DFT results

Q: What does DFT (r2SCAN) give for BaZn(CO3)2 (R-3m)?
A: The shear modulus is 28 GPa and the Young's modulus is 76 GPa.

Q: What does DFT (r2SCAN) give for BaLa(BO3)(CO3) (P21/m)?
A: The shear modulus is 30 GPa and the Young's modulus is 80 GPa.

Q: What does DFT (PBE) give for SScSeY (R3m)?
A: The shear modulus is 41 GPa and the Young's modulus is 106 GPa.

Task: estimate the DFT (r2SCAN) result for Cr3CoB2 (Fmm2).
Answer: shear modulus 194.7 GPa and Young's modulus 451 GPa